Q: What does DFT-PBEsol give for ordered K₀.₂₅Na₀.₇₅I in Pm3̄m, #221?
A: The extraordinary minus ordinary refractive index is 0.000.

Task: estimate the DFT (LDA) result for alpha-CsCl in Pm-3m (at 6 GPa).
Answer: extraordinary minus ordinary refractive index 0.000

Task: estimate the DFT-PBE result for t-hafnium dioxide (remark: doubtful).
Answer: extraordinary minus ordinary refractive index -0.119

Task: estimate the DFT-PBEsol result for ordered Li₂Te₀.₇₅S₀.₂₅ in Pm3̄m, #221.
Answer: extraordinary minus ordinary refractive index 0.000

Task: estimate the DFT-PBEsol result for ordered Cs₀.₂₅K₀.₇₅F in Pm3̄m, #221.
Answer: extraordinary minus ordinary refractive index 0.000